compound; space group; method; result
KHgIBr2; P2_1/m; r2SCAN+rVV10; "mean Bader basin volume (K) 22.8 Å³; mean Bader basin volume (Hg) 25.3 Å³; mean Bader basin volume (I) 51.5 Å³; mean Bader basin volume (Br) 38.9 Å³"
LaScF6; Fm-3m; r2SCAN; "mean Bader basin volume (La) 19.7 Å³; mean Bader basin volume (Sc) 8.2 Å³; mean Bader basin volume (F) 17.9 Å³"
NiCo8S8 pentlandite; -; r2SCAN; "mean Bader basin volume (Ni) 10.8 Å³; mean Bader basin volume (Co) 10.5 Å³; mean Bader basin volume (S) 17.7 Å³"
K4U3TiN8; C2; r2SCAN; "mean Bader basin volume (K) 19.0 Å³; mean Bader basin volume (U) 16.5 Å³; mean Bader basin volume (Ti) 9.2 Å³; mean Bader basin volume (N) 15.9 Å³"